DFT results

Calculations on Ba2CaPt4Sb3 (space group P-4m2, tetragonal) with r²SCAN+rVV10 yield a ⟨q_Bader⟩(Ba) of 1.28 e, a ⟨q_Bader⟩(Ca) of 1.32 e, a ⟨q_Bader⟩(Pt) of -1.10 e and a ⟨q_Bader⟩(Sb) of 0.17 e.

With r2SCAN, we obtain for CrVS3 (space group P2_1/m, monoclinic) a Cr-site V_zz of -0.41 ×10²¹ V/m², a chromium electric field gradient (EFG) asymmetry parameter of 0.39, a magnitude of the Cr quadrupole coupling constant of 1.47 MHz, a position of the highest-frequency peak in the chromium NQR spectrum of 0.756 MHz, a V-site V_zz of 2.61 ×10²¹ V/m² and a vanadium electric field gradient (EFG) asymmetry parameter of 0.65.

Calculations on NaLi2AcP2 (space group P-3m1) with HSE06 yield an E_f of -1.02 eV atom⁻¹.

Calculations on zinc monoxide (space group F-43m, cubic) with AFQMC yield a cohesive energy (E_coh) of 3.771 eV atom⁻¹. In the lab, ZnO (P63mc) shows a cohesive energy of 173.8 kcal/mol.

With r²SCAN+rVV10, we obtain for hafnium aluminum oxide glass (Al/(Hf+Al) = 0.3) (remark: a learned potential made the glass) a κ_min (Cahill-Pohl, 300 K) of 1.0 W/m·K, a Cahill-Pohl minimum thermal conductivity at high temperature of 1.2 W/m·K, a longitudinal sound velocity of 5.20 km s⁻¹ and a transverse acoustic velocity of 2.76 km s⁻¹.

Calculations on BaSrSi (space group Pnma, orthorhombic) (at 600 K) with r2SCAN yield a lattice component of thermal conductivity (κ_l) of 0.63 W/m·K, a lattice thermal conductivity without isotope scattering of 0.63 W/m·K, a lattice thermal conductivity at a crystallite size of 100 nm of 0.56 W/m·K, a lattice thermal diffusivity (D_lat) of 0.55 mm²/s, a constant-volume volumetric heat capacity ρc_v of 1.14 MJ/(m³ K) and a heat-capacity-weighted anharmonic linewidth-to-frequency ratio in percent of 5.1.

With HSE06, we obtain for Cl interstitial at the NiGe/Ge interface with NiGe(010) ∥ Ge(001) (1.55×10¹⁴ per cm²) (remark: another sort of site lies lower; a nearly equal site gives another shift; a coarse k-mesh; a lone dopant may differ; an idealized interface; the same calculation in r2SCAN failed its lab check) a change in electron barrier height upon doping of 0.02 eV.

Calculations on B2 cobalt monoaluminide (space group Pm-3m, cubic) with r²SCAN+rVV10 yield an average volume per atom of 11.2 A^3/atom.

Calculations on P substituting for N (next to 1 S and 1 V) in VS2N3Cl2 (space group P-1) (16.7% P) with r²SCAN+D3(BJ)-ATM (remark: doubtful: differences from other cells or methods may come from unequal k-meshes, smearings or other settings) yield a largest atomic spin magnetic moment of 0.874 μB.

With r2SCAN, we obtain for EuNpO3 (space group Pnma, orthorhombic) a total magnetic moment per atom of 2.00 μ_B/atom.

With r²SCAN with HSE06 band edges, we obtain for a carbon dopant on a nitrogen site in InAlN2 (space group Pmc2_1, orthorhombic) (site 2a at 0 0.19 0.59, in equilibrium with the phases into which the crystal would decompose) an energy of formation for net charge +1 with the electron chemical potential at the VBM of 3.79 eV, an energy of formation for net charge 0 with the electron chemical potential at the VBM of 3.73 eV and an energy of formation for net charge -1 with the electron chemical potential at the VBM of 4.95 eV.

Calculations on Tl3H2Cl (space group Immm) (at 1.5 GPa) with r2SCAN yield a DOS within ~0.2 eV of E_F of 0.235 states/eV per atom.